First-principles data

Q: What does r2SCAN meta-GGA give for Y2HfO5 [Cmcm]?
A: The nearest neighbours (Hf–O) is 2.02 Å and the nearest neighbours (Y–O) is 2.18 Å.

Q: What does r2SCAN meta-GGA give for Mn2RhS4 [P4122]?
A: The nearest neighbours (Mn–S) is 2.36 Å and the nearest neighbours (Rh–S) is 2.37 Å.